DFT results

crystal; symmetry; system; functional; result
IrW; P4/mmm; (110) slab, 9.7 Å thin film; r2SCAN+SOC; density of states within about 0.2 eV of the Fermi level 0.730 states/eV per atom
MoC; Cmcm; at 4 GPa; LDA (VWN); "density of states within about 0.2 eV of the Fermi level 0.495 states/eV per atom; mean Fermi velocity 5.852 10⁵ m/s"
CuLaPb; P6₃mc; cell parameters taken from LaAgPb; PBEsol; density of states within about 0.2 eV of the Fermi level 0.185 states/eV per atom
HfZn₈; I4/mmm; (100) slab, 8.3 Å thin film; SCAN+rVV10; density of states within about 0.2 eV of the Fermi level 0.359 states/eV per atom